Calculations on Al<sub>3</sub>AgAs<sub>2</sub>Se<sub>2</sub> (#42) with r2SCAN meta-GGA yield a unit cell volume (32 atoms) of 756.5 Å³.
With DFT (PBEsol), we obtain for Hf2CuGe (P21/m) a volume of the conventional unit cell of 138.3 Å³ and a number of formula units Z of 2.